Computed values

r2SCAN+rVV10 run on rhombohedral Rb4Pu3HfSe8 (space group R-3m) finished: states at the Fermi level = 0.52 per eV per atom
r2SCAN run on rhombohedral Ba2NiCuIn6 (space group R-3m) finished: states at the Fermi level = 0.38 per eV per atom
r2SCAN run on tetragonal SrCoNiSi2 (space group I-4m2) finished: states at the Fermi level = 0.40 per eV per atom
r2SCAN+rVV10 run on monoclinic CrTaSe4 (space group P2/m) finished: states at the Fermi level = 0.14 per eV per atom
r2SCAN run on pentlandite-type Co9Se8 finished: states at the Fermi level = 0.53 per eV per atom
r2SCAN run on YRuIrGa2 (space group I-4m2) finished: states at the Fermi level = 0.24 per eV per atom
r2SCAN run on Sr2CaAu4Al3 (space group P-4m2) finished: states at the Fermi level = 0.51 per eV per atom
r2SCAN run on monoclinic Ag4Au2Sn (space group C2/m) finished: states at the Fermi level = 0.21 per eV per atom
r2SCAN run on orthorhombic Ag4Zn5Sn (space group Immm) finished: states at the Fermi level = 0.28 per eV per atom
r2SCAN run on Mg2NiPd (space group Fm-3m) finished: states at the Fermi level = 0.44 per eV per atom
r2SCAN run on hexagonal Lu5Ge3C (space group P63/mcm) finished: states at the Fermi level = 0.62 per eV per atom
r2SCAN run on monoclinic Ca6LaZn2 (space group C2/m) finished: states at the Fermi level = 0.89 per eV per atom
r2SCAN run on Nb3Rh4Cu (space group Pmma) finished: states at the Fermi level = 0.62 per eV per atom
r2SCAN run on tetragonal V5WRu4 (space group P4/mmm) finished: states at the Fermi level = 0.87 per eV per atom
r2SCAN run on tetragonal VPd9Sn2 (space group P4/mmm) finished: states at the Fermi level = 0.29 per eV per atom
r2SCAN run on cubic MoCr4Al (space group F-43m) finished: states at the Fermi level = 0.55 per eV per atom
r2SCAN+U+rVV10 run on monoclinic Ag3Mn2Cl8 (space group C2/m) finished: states at the Fermi level = 0.38 per eV per atom
r2SCAN run on dhcp palladium finished: states at the Fermi level = 1.31 per eV per atom
r2SCAN run on Cr2Pt9Ag (space group P4/mmm) finished: states at the Fermi level = 1.14 per eV per atom
r2SCAN run on tetragonal La2Ir4CuSn3 (space group P-4m2) finished: states at the Fermi level = 0.51 per eV per atom
r2SCAN run on Hf4FeBi2 (space group I4/mcm) finished: states at the Fermi level = 0.58 per eV per atom
r2SCAN run on hexagonal Hf6PtSn2 (space group P-62m) finished: states at the Fermi level = 0.59 per eV per atom
r2SCAN run on hexagonal Zr2Ir3Ga (space group P63/mmc) finished: states at the Fermi level = 0.67 per eV per atom
r2SCAN run on orthorhombic Ir2B (space group Fdd2) finished: states at the Fermi level = 0.84 per eV per atom
r2SCAN+rVV10 run on orthorhombic Ba2AuS3 (space group Immm) finished: states at the Fermi level = 0.073 per eV per atom
r2SCAN run on rhombohedral Ti2FeRhSb2 (space group R3m) finished: states at the Fermi level = 0.34 per eV per atom
r2SCAN run on cubic ZrTiMnIr (space group F-43m) finished: states at the Fermi level = 0.22 per eV per atom
r2SCAN run on monoclinic Rh3Se4 (space group C2/m) finished: states at the Fermi level = 0.36 per eV per atom
r2SCAN run on orthorhombic MgIr2B2 (space group Fddd) finished: states at the Fermi level = 0.079 per eV per atom
r2SCAN run on BaZnIn4 (space group Cmcm) finished: states at the Fermi level = 0.38 per eV per atom
r2SCAN run on CrFe5 (space group C2/m) finished: states at the Fermi level = 0.55 per eV per atom
r2SCAN run on orthorhombic GdY2Mg3ZnGa2 (space group Amm2) finished: states at the Fermi level = 0.39 per eV per atom